First-principles data

With the Boltzmann equation for a metal (r2SCAN, scaled by Ziman's formula, with PBEsol's spin-orbit correction), we obtain for Sn2S3 in P-3m1 a ρph(77 K) from Ziman's formula (r2SCAN, with any SOC correction) of 33.46 μΩ-cm.

With the Boltzmann equation for a metal (r2SCAN, scaled by Ziman's formula, with PBEsol's spin-orbit correction), we obtain for Ba2Pt in R-3m, no. 166 a ρph(77 K) from Ziman's formula (r2SCAN, with any SOC correction) of 6.04 μΩ-cm.